Compound & Space group & Theory & Result \\
\hline
RbTlHg₂F₈ & P2/m, no. 10 & r2SCAN meta-GGA & electron density of states mass 0.70 m_e; effective density of conduction states at 300 K 1.5e+19 per cm³; distance to the next conduction band 2.27 eV; hole mass 4.9 m_e; hole density of states mass 5.4 m_e; effective density of valence states at 300 K 3.2e+20 per cm³ \\
CsSrVI₆ & C2, no. 5 & r²SCAN+U+rVV10 & electron density of states mass 5.0 m_e; effective density of conduction states at 300 K 2.8e+20 per cm³; distance to the next conduction band of its spin 1.01 eV; distance to the conduction bottom of the other spin 1.30 eV; hole mass 4.9 m_e; hole density of states mass 3.7 m_e \\
ZrSeS & P3m1 & r²SCAN+rVV10 & electron density of states mass 2.0 m_e; effective density of conduction states at 300 K 7.4e+19 per cm³; distance to the next conduction band 2.08 eV; hole mass 0.58 m_e; hole density of states mass 1.6 m_e; effective density of valence states at 300 K 5.1e+19 per cm³ \\
RbAgPtF₆ & P312, no. 149 & r2SCAN meta-GGA & electron density of states mass 13 m_e; effective density of conduction states at 300 K 1.2e+21 per cm³; distance to the next conduction band 0.04 eV; hole density of states mass 47 m_e; effective density of valence states at 300 K 8.2e+21 per cm³; distance to the next valence band 0.00 eV \\